PBEsol+DMFT at 600 K with a fixed double counting run on titanium vanadium manganese carbide Ti3VMn2C (space group Fd-3m, cubic), double counting: fixed, bands: pbesol, kelvin: 600 finished: magnetic ions' share of the states at the poorer edge of the gap by DMFT, taken as 0 if there is no gap or a wide band sets it = 0.00 %, electronic heat capacity coefficient by DMFT = 33.6 mJ/(mol K²)
PBEsol+DMFT at 600 K with a fixed double counting run on Co3Zr3Ge2As (space group P-62m, hexagonal), double counting: fixed, bands: pbesol, kelvin: 600 finished: magnetic ions' share of the states at the poorer edge of the gap by DMFT, taken as 0 if there is no gap or a wide band sets it = 0.00 %, electronic heat capacity coefficient by DMFT = 46.8 mJ/(mol K²)
r²SCAN+DMFT at 600 K with a fixed double counting run on nickel gallium germanide Ni2GaGe3 (space group C2221, orthorhombic) finished: magnetic ions' share of the states at the poorer edge of the gap by DMFT, taken as 0 if there is no gap or a wide band sets it = 0.00 %, electronic heat capacity coefficient by DMFT = 3.510 mJ/(mol K²)
PBEsol+DMFT at 600 K with a fixed double counting run on K5Ti6Te12 (space group C2/m), double counting: fixed, bands: pbesol, kelvin: 600 finished: magnetic ions' share of the states at the poorer edge of the gap by DMFT, taken as 0 if there is no gap or a wide band sets it = 0.00 %, electronic heat capacity coefficient by DMFT = 120 mJ/(mol K²)
r²SCAN+DMFT at 600 K with a fixed double counting run on erbium niobium silicide ErNbSi (space group P4/nmm, tetragonal) (remark: 4f levels left out) finished: magnetic ions' share of the states at the poorer edge of the gap by DMFT, taken as 0 if there is no gap or a wide band sets it = 0.00 %, electronic heat capacity coefficient by DMFT = 9 mJ/(mol K²)
PBEsol+DMFT at 600 K with a fixed double counting run on full-Heusler TiMn2Si, double counting: fixed, bands: pbesol, kelvin: 600 finished: magnetic ions' share of the states at the poorer edge of the gap by DMFT, taken as 0 if there is no gap or a wide band sets it = 0.00 %, electronic heat capacity coefficient by DMFT = 26.4 mJ/(mol K²)
r²SCAN+DMFT at 600 K with a fixed double counting run on CuAu-type PtNi finished: magnetic ions' share of the states at the poorer edge of the gap by DMFT, taken as 0 if there is no gap or a wide band sets it = 0.00 %, electronic heat capacity coefficient by DMFT = 12.48 mJ/(mol K²) [lab value: Pt0.5Ni0.5 (alloy, disordered fcc, Fm-3m): Sommerfeld coefficient 12.81 mJ/(mol K²) (polycrystal, disordered, low-temperature specific heat)]
r²SCAN+DMFT at 600 K with a fixed double counting run on titanium niobium carbide TiNbC2 (space group R-3m, rhombohedral) finished: magnetic ions' share of the states at the poorer edge of the gap by DMFT, taken as 0 if there is no gap or a wide band sets it = 0.00 %, electronic heat capacity coefficient by DMFT = 3.2 mJ/(mol K²)
PBEsol+DMFT at 600 K with a fixed double counting run on Y5Ni2As (space group I4/mcm) finished: magnetic ions' share of the states at the poorer edge of the gap by DMFT, taken as 0 if there is no gap or a wide band sets it = 0.00 %, electronic heat capacity coefficient by DMFT = 18.72 mJ/(mol K²)
PBEsol+DMFT at 600 K with a fixed double counting run on Nd-Ni-Sn compound Nd3Ni2Sn7 (space group Cmmm, orthorhombic) (remark: 4f levels left out) finished: magnetic ions' share of the states at the poorer edge of the gap by DMFT, taken as 0 if there is no gap or a wide band sets it = 0.00 %, electronic heat capacity coefficient by DMFT = 10.0 mJ/(mol K²)
PBEsol+DMFT at 600 K with a fixed double counting run on Ti2MgCN2 (space group P-3m1, trigonal) finished: magnetic ions' share of the states at the poorer edge of the gap by DMFT, taken as 0 if there is no gap or a wide band sets it = 0.00 %, electronic heat capacity coefficient by DMFT = 0.6 mJ/(mol K²)
PBEsol+DMFT at 600 K with a fixed double counting run on Hf-Ti-Mn compound HfTiMn4 (space group R3m, rhombohedral), double counting: fixed, bands: pbesol, kelvin: 600 finished: magnetic ions' share of the states at the poorer edge of the gap by DMFT, taken as 0 if there is no gap or a wide band sets it = 0.00 %, electronic heat capacity coefficient by DMFT = 74.4 mJ/(mol K²)
r²SCAN+DMFT at 600 K with a fixed double counting run on Sc-Mg-Mn compound Sc4MgMn (space group F-43m, cubic), double counting: fixed, bands: r2scan, kelvin: 600 finished: magnetic ions' share of the states at the poorer edge of the gap by DMFT, taken as 0 if there is no gap or a wide band sets it = 0.00 %, electronic heat capacity coefficient by DMFT = 18 mJ/(mol K²)
PBEsol+DMFT at 600 K with a fixed double counting run on yttrium titanium nitride YTi4N6 (space group C2, monoclinic), double counting: fixed, bands: pbesol, kelvin: 600 finished: magnetic ions' share of the states at the poorer edge of the gap by DMFT, taken as 0 if there is no gap or a wide band sets it = 0.00 %, electronic heat capacity coefficient by DMFT = 5.9 mJ/(mol K²)
PBEsol+DMFT at 600 K with a fixed double counting run on Hf2NbIn (space group P4/mmm) finished: magnetic ions' share of the states at the poorer edge of the gap by DMFT, taken as 0 if there is no gap or a wide band sets it = 0.00 %, electronic heat capacity coefficient by DMFT = 8.76 mJ/(mol K²)
r²SCAN+DMFT at 600 K with a fixed double counting run on CoNi3Be4 (space group R3) finished: magnetic ions' share of the states at the poorer edge of the gap by DMFT, taken as 0 if there is no gap or a wide band sets it = 0.00 %, electronic heat capacity coefficient by DMFT = 9.6 mJ/(mol K²)